When SrIr2As2 (space group I4/mmm, no. 139) is calculated with r2SCAN, the N(E_F) is 0.41 per eV per atom. We ran r2SCAN on Hf6O (space group P-31m) and found that its N(E_F) is 0.43 per eV per atom. When Ti5As2S (space group Pbam, no. 55) is calculated with r2SCAN, the N(E_F) is 0.45 per eV per atom. When Ta4CoAs (space group P4/mcc, no. 124) is calculated with r2SCAN, the N(E_F) is 0.39 per eV per atom. We ran r2SCAN+rVV10 on MgSnBi2 (space group I-42d) and found that its N(E_F) is 0.002 per eV per atom. We ran r2SCAN+rVV10 on Sr5In4Bi5 (space group P4nc) and found that its N(E_F) is 0.63 per eV per atom. We ran r2SCAN on La6FeAu2 (space group P21/c, no. 14) and found that its N(E_F) is 1.03 per eV per atom. We ran r2SCAN on Hf2ZrNb (space group P4/mmm, no. 123) and found that its N(E_F) is 1.42 per eV per atom. We ran r2SCAN on CaPt2Si4 (space group Pnma, no. 62) and found that its N(E_F) is 0.095 per eV per atom. When ScZn2In (space group Amm2) is calculated with r2SCAN, the N(E_F) is 0.35 per eV per atom. When Mo2Rh3Ir3 (space group Amm2, no. 38) is calculated with r2SCAN, the N(E_F) is 0.67 per eV per atom. We ran r2SCAN on SrCaCuAs2 (space group Cmc21, no. 36) and found that its N(E_F) is 0.56 per eV per atom. We ran r2SCAN on Ba2AgGe3 (space group Fmmm, no. 69) and found that its N(E_F) is 0.17 per eV per atom. We ran r2SCAN on Zr2Zn2Ga (space group Cmmm) and found that its N(E_F) is 0.43 per eV per atom. When MgNi6Si4 (space group P-6m2) is calculated with r2SCAN, the N(E_F) is 0.32 per eV per atom. We ran r2SCAN on Cr3SiB4 (space group Pmmm) and found that its N(E_F) is 0.31 per eV per atom. When Ca3IrIn3Sn2 (space group P-62m, no. 189) is calculated with r2SCAN, the N(E_F) is 0.68 per eV per atom. When MgAuGa5 (space group P4/mmm, no. 123) is calculated with r2SCAN, the N(E_F) is 0.36 per eV per atom. When Sc2Mg2AuCd3 (space group P-4m2, no. 115) is calculated with r2SCAN, the N(E_F) is 0.34 per eV per atom. We ran r2SCAN on Ce3PrPm2N6 (space group C2/m, no. 12) and found that its N(E_F) is 0.52 per eV per atom. When Ca2Cu3 (space group Immm, no. 71) is calculated with r2SCAN, the N(E_F) is 0.46 per eV per atom. We ran r2SCAN on MnFeNiAl (space group F-43m, no. 216) and found that its N(E_F) is 0.47 per eV per atom. When Ag4Zn2In (space group P1, no. 1) is calculated with r2SCAN, the N(E_F) is 0.28 per eV per atom. When MgVCoRu (space group F-43m, no. 216) is calculated with r2SCAN, the N(E_F) is 0.19 per eV per atom. When ThMn12-type TiBe12 is calculated with r2SCAN, the N(E_F) is 0.22 per eV per atom. When Zr4InAlC2 (space group P-6m2, no. 187) is calculated with r2SCAN, the N(E_F) is 0.28 per eV per atom. When MgAgAu (space group Imm2, no. 44) is calculated with r2SCAN, the N(E_F) is 0.29 per eV per atom. When V6ZnAl5 (space group Immm, no. 71) is calculated with r2SCAN, the N(E_F) is 0.26 per eV per atom. When Sc6MnIr5 (space group Cmmm) is calculated with r2SCAN, the N(E_F) is 0.30 per eV per atom. When Lu2Pt (space group Pnma, no. 62) is calculated with r2SCAN, the N(E_F) is 0.80 per eV per atom. We ran r2SCAN on Tm2Mo3Si4 (space group P21/c, no. 14) and found that its N(E_F) is 0.29 per eV per atom. When Sb4Te2Se (space group R-3m) is calculated with r2SCAN+rVV10, the N(E_F) is 0.038 per eV per atom.